Computed values

tungstenite (WS₂) [P6₃/mmc, no. 194] | r2SCAN+rVV10 | average phonon frequency of the W atoms: 176 cm⁻¹ | average phonon frequency of the S atoms: 338 cm⁻¹
Ga1 S1 [C2/m, no. 12] | r2SCAN+rVV10 | average phonon frequency of the Ga atoms: 177 cm⁻¹ | average phonon frequency of the S atoms: 261 cm⁻¹
CdIn2SnAs4 [I-42m] | r2SCAN+rVV10 | average phonon frequency of the Cd atoms: 100 cm⁻¹ | average phonon frequency of the In atoms: 119 cm⁻¹ | average phonon frequency of the Sn atoms: 135 cm⁻¹ | average phonon frequency of the As atoms: 171 cm⁻¹
Sb8 Te9 [R-3m, no. 166] | r2SCAN+rVV10 | average phonon wavenumber: 90 cm⁻¹ | first-moment Debye temperature: 173 K | largest gap in the vibrational density of states (VDOS): 0 cm⁻¹ | vibrational zero-point energy: 16.8 meV per atom | specific heat at constant volume at 298 K: 0.196 J/(g K)